DFT results

r²SCAN+rVV10 run on copper antimony ditelluride (CuSbTe2) (Pnma, #62), calculated at 300 K finished: intragrain lattice thermal conductivity along a for a grain size of 100 nm = 0.94 W/(m·K), b-axis κph within one 100 nm crystallite = 1.5 W/(m·K), grain-interior phonon thermal conductivity parallel to c at 100 nm grain size = 0.58 W/(m·K)
r²SCAN+U run on KTl2UI6 (R3, #146) finished: calculated Eg = 2.41 eV
DFT-r2SCAN run on LaPdSn (Pnma, #62) finished: net magnetization = 0.00 μB per atom
DFT-PBEsol run on ZrNbGa (I4/mmm) finished: calculated Eg = 0.00 eV
r²SCAN+U shifted to the HSE06 gap run on CsVF5 (C2/c, #15) finished: nc(589 nm) = 1.53, refractive index along a* (λ = 589 nm) = 1.57, refractive index along the b axis at 589 nm = 1.57
r²SCAN+U run on CsUCl4 (C2/c) finished: principal EFG component Vzz at the Cs site = 4.35 ×10²¹ V/m², asymmetry parameter η of the Cs EFG tensor = 0.01, abs(CQ) for Cs = 0.361 MHz, highest ν_NQR(Cs) = 0.077 MHz
DFT-r2SCAN run on Ni2Pt6Al (P4_2/mnm, #136) finished: occupation n_3d per Ni atom = 8.7, barycentre of the filled part of the Ni 3d band referenced to the Fermi energy = -1.96 eV, occupation n_5d per Pt atom = 9.0, barycentre of the filled part of the Pt 5d band referenced to the Fermi energy = -3.56 eV, occupation n_3p per Al atom = 2.3, barycentre of the filled part of the Al 3p band referenced to the Fermi energy = -4.94 eV
DFT-r2SCAN run on Fe3AlC (R-3m), neutral Fe vacancy, Fe-rich finished: formation energy before relaxation = 1.44 eV, variation of the total magnetic moment = 2.8 μB
DFT-HSE06 run on TlHgAlF6 (Imma, #74) finished: calculated min. direct gap = 4.37 eV, calculated Eg^SOC = 4.26 eV, calculated SOC-corrected minimum direct gap = 4.34 eV
r²SCAN + SOC run on Ta3AlC2 MAX phase (remark: The undoped crystal's own electrons and holes change the coefficient by 10 μV/K or more up to 10²⁰ per cm³ at 300 K, up to 10²¹ at 600 K and up to 10²¹ at 900 K, and the second set's often at heavier doping and lower temperature too. Those values, of which some even have their sign reversed, hang on the overlap, and on giving electrons and holes the same relaxation time. r2SCAN can close a real gap. HSE06 gives these bands no gap) finished: intrinsic Seebeck coefficient at 600 K with DOS scattering = -3 μV/K
DFT-PBEsol run on SnMgS2 (R-3m), at 1.5 GPa finished: volume per atom = 20.4 Å³ per atom
DFT-r2SCAN run on Ba2Ta6O15(SeO3)2 (C2/m) finished: first moment of the normalized barium partial phonon density of states = 92 cm-1, first moment of the normalized tantalum partial phonon density of states = 189 cm-1, first moment of the normalized selenium partial phonon density of states = 260 cm-1, first moment of the normalized oxygen partial phonon density of states = 434 cm-1